- CdZn4Se5 (space group I-4m2): r2SCAN shifted to the HSE06 gap calculated onset–gap separation (E_onset − E_gap) 0.05 eV, absorption threshold for vertical transitions at α = 10 μm⁻¹ 3.46 eV, direct absorption coefficient at 589 nm 0.00 per μm, maximum theoretical PV efficiency for a 0.5-micrometer-thick absorber (direct absorption only) 18.7 %
- K2TlCrBr6 (space group P21/c): r2SCAN+U+rVV10 shifted to the HSE06 gap calculated onset–gap separation (E_onset − E_gap) 0.03 eV, absorption threshold for vertical transitions at α = 10 μm⁻¹ 2.67 eV, direct absorption coefficient at 589 nm 0.00 per μm, maximum theoretical PV efficiency for a 0.5-micrometer-thick absorber (direct absorption only) 9.3 %
- GaSiAsSe (space group P3m1): r2SCAN+rVV10 shifted to the HSE06 gap calculated onset–gap separation (E_onset − E_gap) 0.95 eV, absorption threshold for vertical transitions at α = 10 μm⁻¹ 2.90 eV, direct absorption coefficient at 589 nm 0.63 per μm, maximum theoretical PV efficiency for a 0.5-micrometer-thick absorber (direct absorption only) 12.1 %
- AlFeMn2O6 (space group P1): r2SCAN+U shifted to the HSE06 gap calculated onset–gap separation (E_onset − E_gap) 0.04 eV, absorption threshold for vertical transitions at α = 10 μm⁻¹ 2.49 eV, direct absorption coefficient at 589 nm 4.0 per μm, maximum theoretical PV efficiency for a 0.5-micrometer-thick absorber (direct absorption only) 25.5 %